formula  symmetry  system  theory  remark  result
Sr2B5O9(OH)·H2O  P1  vacancy on the oxygen sublattice (V_O), Wyckoff site 1a, (x, y, z) = (0.44, 0.85, 0.92), atomic chemical potentials minimizing the defect formation energy  r²SCAN with HSE06 band edges  further charges may be stable  formation energy in the +2 charge state with the Fermi level at the valence band maximum -2.80 eV; formation energy in the +1 charge state with the Fermi level at the valence band maximum 1.19 eV; formation energy in the 0 charge state with the Fermi level at the valence band maximum 4.89 eV
Pt2AuB2  I4/mmm  -  r2SCAN  -  intensity reflection coefficient at 450 nm 51 %; intensity reflection coefficient at 550 nm 44 %; intensity reflection coefficient at 633 nm 41 %; intensity reflection coefficient at 650 nm 41 %
Ba0.5Sr0.5Sn0.5Ti0.5O3/Ba0.5Sr0.5Hf0.75Ti0.25O3 on Ba0.5Sr0.5Sn0.5Ti0.5O3(001)  -  -  a dielectric-dependent hybrid+SOC  this method failed a lab check: barrier for electrons  conduction band step from Ba0.5Sr0.5Sn0.5Ti0.5O3 to Ba0.5Sr0.5Hf0.75Ti0.25O3 -0.523 eV
natrolite (Na2Al2Si3O10·2H2O)  -  -  r2SCAN  -  hole mass parallel to the c-axis 1.3 m0
a-ZrO2-La2O3-SiO2-Y2O3 (molar ratio 49.1:13.8:25.2:11.9)  -  -  r²SCAN+rVV10  a learned potential made the glass  ε∞ 3.96; εs 19.5
Zr2FeIr  P4/mmm  -  r2SCAN  -  lightness (L*) 76; color coordinate a* 0.00; CIELAB b* (+ yellow, − blue) 2; C*ab 2
Au2F  C2  -  r2SCAN  -  calculated Eg (with SOC) 0.00 eV
TlLaSiSe4  P21  -  r²SCAN+rVV10  -  electron DOS mass mde 1.1 m0; effective DOS Nc (T = 300 K) 2.9e+19 cm^-3; energy separation to the next conduction band 0.34 eV; effective mass of a hole (m*h) 0.91 m0; hole DOS effective mass 2.9 m0; NV (300 K) 1.2e+20 cm^-3
C18H16CuNa2O16  P-1  -  r²SCAN+rVV10  -  net magnetization 0.02 μB per atom
Sn4As3Se  Cmmm  -  r²SCAN+rVV10  -  average atomic basin volume of tin from Bader analysis 22.0 Å^3; average atomic basin volume of arsenic from Bader analysis 25.9 Å^3; average atomic basin volume of selenium from Bader analysis 27.5 Å^3
LaOCl(001) (P4/nmm)/Ca3WO6(001) (P21/c) interface  -  -  r²SCAN+rVV10 with HSE06 band edges  -  valence band step from Ca3WO6 to LaOCl -0.574 eV; conduction band step from Ca3WO6 to LaOCl 0.409 eV
VCo4Ga5  P4/mmm  -  r2SCAN  -  largest sphere-integrated spin magnetic moment 1.70 Bohr magnetons
Ba2Te2SeS3  Fmm2  -  PET-OMAD-S (machine-learned potential)  -  G_Hill 16.19 GPa; Young's modulus (Voigt–Reuss–Hill average) 42.74 GPa; max. Γ phonon freq. (computed cell) 205.3 cm-1; Hill-averaged Poisson ratio 0.320; polycrystalline P-wave velocity 3.426 km/s; transverse acoustic velocity vT in polycrystalline form 1.763 km/s
BaCaRu2O6  Pmn21  P = 5 GPa  r2SCAN  -  a 7.785 Å; b-axis length 5.535 Å; c lattice constant 5.510 Å; theoretical density 6.652 g/cm³; average nearest-neighbor distance 2.071 Å; shortest Ba–X distance (X in the first shell) 2.530 Å
Mn2Pt2Al  I4/mmm  -  r2SCAN  -  modulus of elasticity in shear 72 GPa; E-modulus 184 GPa
YScW2N6  C2/c  -  r2SCAN  -  highest polar LO phonon frequency 1054 cm-1